Computed values

SrZnOSe (P63mc), wavelength: 1064
functional: at 1064 nm, r²SCAN carried to HSE06's gap by Miller's rule
max. d_eff (phase-matched, λ = 1064 nm): 0.55 pm/V
d_eff²/n³ for phase-matched SHG at 1064 nm: 0.03 pm²/V²
powder d_eff (λ = 1064 nm): 2.49 pm/V
maximum SHG coefficient d for parallel pump and harmonic polarizations at 1064 nm: 5.02 pm/V